Computed values

Calculations on Fe3O2F4 (space group C2/m, no. 12) with DFT-HSE06 yield a calculated direct gap Eg^dir of 1.39 eV.
With DFT-HSE06, we obtain for NbMnO4 (space group C2/m, no. 12) a calculated direct gap Eg^dir of 2.55 eV.
Calculations on NbTiI6 (space group C2/m, no. 12) with DFT-HSE06 yield a calculated direct gap Eg^dir of 1.00 eV.
Calculations on VRbFr2F6 (space group R-3m, no. 166) with DFT-HSE06 yield a calculated direct gap Eg^dir of 3.72 eV and a calculated energy gap including spin-orbit interaction of 3.70 eV.
Calculations on Cs2LiNdB2O6 (space group Pbcm, no. 57) with DFT-r2SCAN (remark: 4f levels left out) yield a calculated direct gap Eg^dir of 5.34 eV.
With DFT-r2SCAN, we obtain for Na3LiC4O8 (space group P1, no. 1) a calculated direct gap Eg^dir of 3.82 eV.
Calculations on ScLi3F6 (space group P-3c1, no. 165) with DFT-HSE06 yield a calculated direct gap Eg^dir of 9.35 eV and a calculated energy gap including spin-orbit interaction of 9.35 eV.
With r2SCAN+rVV10, we obtain for AlInNa2S4 (space group I-4, no. 82) a calculated direct gap Eg^dir of 3.23 eV.
With r2SCAN+rVV10, we obtain for SnTl2TeS5 (space group Cmc2_1, no. 36) a calculated direct gap Eg^dir of 0.25 eV and a calculated energy gap including spin-orbit interaction of 0.20 eV.
Calculations on LuGeO3Cl (space group C2/m, no. 12) with DFT-HSE06 yield a calculated direct gap Eg^dir of 5.85 eV and a calculated energy gap including spin-orbit interaction of 5.80 eV.
With DFT-HSE06, we obtain for NaHg2Cl5 (space group P1) a calculated direct gap Eg^dir of 4.16 eV, a calculated energy gap including spin-orbit interaction of 3.41 eV and a calculated lowest direct energy gap with spin–orbit effects of 4.16 eV.
With DFT-HSE06, we obtain for α-PtNa2O3 a calculated direct gap Eg^dir of 3.32 eV, a calculated energy gap including spin-orbit interaction of 3.22 eV and a calculated lowest direct energy gap with spin–orbit effects of 3.34 eV.
With DFT-HSE06, we obtain for Ti2Mn2LaSr3O12 (space group P1, no. 1) a calculated direct gap Eg^dir of 2.18 eV.
With r2SCAN+U+rVV10, we obtain for Ag2Sr2O5 (space group Pna2_1, no. 33) a calculated direct gap Eg^dir of 1.49 eV.
With DFT-HSE06, we obtain for CdCs2I3Br (space group Immm, no. 71) a calculated direct gap Eg^dir of 2.95 eV, a calculated energy gap including spin-orbit interaction of 2.49 eV and a calculated lowest direct energy gap with spin–orbit effects of 2.64 eV.
With DFT-HSE06, we obtain for Ca5Sb4O15 (space group P-3c1) a calculated direct gap Eg^dir of 3.18 eV, a density of 5.20 g cm⁻³ and an energy relative to the most stable decomposition products of 83 meV atom⁻¹.
Calculations on Fe2BiCl8 (space group C2/m, no. 12) with DFT-HSE06 yield a calculated direct gap Eg^dir of 0.22 eV and a calculated energy gap including spin-orbit interaction of 0.21 eV.
Experimentally, SmCsGeSe4 (P212121) has a band gap of 2.2 eV (orthorhombic). With HSE06+D3, we obtain for SmCsGeSe4 (space group P2_12_12_1, no. 19) (remark: 4f levels left out) a calculated direct gap Eg^dir of 2.61 eV.
With DFT-HSE06, we obtain for C14H10F6N2 (space group P-1) a calculated direct gap Eg^dir of 4.08 eV and a calculated energy gap including spin-orbit interaction of 4.08 eV.
With DFT-HSE06, we obtain for MnPb3Br8 (space group C222, no. 21) a calculated direct gap Eg^dir of 2.90 eV and a calculated energy gap including spin-orbit interaction of 2.07 eV.
Calculations on Ca3DyAs3 (space group Cc) with r2SCAN+rVV10 (remark: 4f levels left out) yield a calculated direct gap Eg^dir of 1.32 eV.
With DFT-HSE06, we obtain for CdAgRbSe2 (space group Cmme, no. 67) a calculated direct gap Eg^dir of 2.54 eV and a calculated energy gap including spin-orbit interaction of 2.29 eV.
With DFT-r2SCAN, we obtain for LiYb2F7 (space group Cmm2) a calculated direct gap Eg^dir of 1.14 eV and a calculated energy gap including spin-orbit interaction of 0.83 eV.
With DFT-HSE06, we obtain for MgZrRuSn (space group F-43m) a calculated direct gap Eg^dir of 1.31 eV, a calculated energy gap including spin-orbit interaction of 1.30 eV and a calculated lowest direct energy gap with spin–orbit effects of 1.30 eV.